r2SCAN meta-GGA run on monoclinic TlC3ON3 [C2/c, #15] finished: hull distance = 579 meV per atom, E_coh per atom = 5.00 eV atom⁻¹, crystallographic density Dx = 3.88 g/cm3, formation enthalpy with spin-orbit coupling = 0.289 eV atom⁻¹
r²SCAN+U run on triclinic Ac2MgMoO6 [P-1, #2] finished: hull distance = 0.0 meV per atom, crystallographic density Dx = 8.42 g/cm3, formation enthalpy with spin-orbit coupling = -3.183 eV atom⁻¹
r2SCAN meta-GGA run on CaPaO2N [I4/mcm] finished: hull distance = 185 meV per atom, E_coh per atom = 6.70 eV atom⁻¹, crystallographic density Dx = 6.92 g/cm3, formation enthalpy with spin-orbit coupling = -2.932 eV atom⁻¹
r²SCAN+rVV10 run on triclinic NH4AmHP3O10 [P-1, #2] finished: hull distance = 0.0 meV per atom, E_coh per atom = 4.93 eV atom⁻¹, crystallographic density Dx = 4.01 g/cm3, formation enthalpy with spin-orbit coupling = -2.020 eV atom⁻¹
r²SCAN+rVV10 run on monoclinic Tl2YBiS4 [P2/m, #10] finished: hull distance = 0.0 meV per atom, E_coh per atom = 4.11 eV atom⁻¹, crystallographic density Dx = 6.59 g/cm3, formation enthalpy with spin-orbit coupling = -1.037 eV atom⁻¹
r²SCAN+U run on tetragonal Sm2Mo2O7 [I41/a, #88] (remark: 4f levels left out) finished: hull distance = 0.0 meV per atom, crystallographic density Dx = 7.08 g/cm3, total magnetic moment without the 4f contribution = 4 μB per formula unit
r²SCAN+rVV10 run on rhombohedral Ag2ZrBr6 [R-3, #148] finished: hull distance = 6 meV per atom, E_coh per atom = 3.42 eV atom⁻¹, crystallographic density Dx = 5.13 g/cm3
r²SCAN+rVV10 run on monoclinic CuInF6 [C2/m, #12] finished: hull distance = 68 meV per atom, E_coh per atom = 3.71 eV atom⁻¹, crystallographic density Dx = 4.96 g/cm3